With r²SCAN+rVV10, we obtain for monoclinic BiInBr6 (No. 5) a calculated VBM–CBM gap of 2.94 eV.
Calculations on ScTi5 (P-62m) with r2SCAN yield a calculated VBM–CBM gap of 0.00 eV.
With HSE06, we obtain for monoclinic LiRaVF6 (No. 5) a calculated VBM–CBM gap of 3.74 eV.
With HSE06, we obtain for rhombohedral Y6WS12 (No. 148) a calculated VBM–CBM gap of 1.27 eV.
With HSE06, we obtain for CsTbCdTe3 (Cmcm) (remark: 4f levels left out) a calculated VBM–CBM gap of 2.18 eV.
Calculations on tetragonal RbLiMnTe2 (No. 119) with HSE06 yield a calculated VBM–CBM gap of 2.76 eV.
With r2SCAN, we obtain for triclinic LaNa2BiS4 (No. 2) (-1% uniaxial strain along [001]) a calculated VBM–CBM gap of 2.72 eV.
Calculations on tetragonal ScIr2SiB (No. 107) with HSE06 yield a calculated VBM–CBM gap of 0.00 eV.
Calculations on tetragonal K2NaAuO (No. 123) with SCAN0 yield a calculated VBM–CBM gap of 2.67 eV.
With LDA, we obtain for Zr3Ti3Ge2Si (P-62m) a calculated VBM–CBM gap of 0.00 eV.
With B3LYP, we obtain for triclinic K2Mo2O7 (No. 2) a calculated VBM–CBM gap of 5.26 eV.
With r2SCAN, we obtain for orthorhombic Pb2ScInS5 (No. 36) a calculated VBM–CBM gap of 1.90 eV.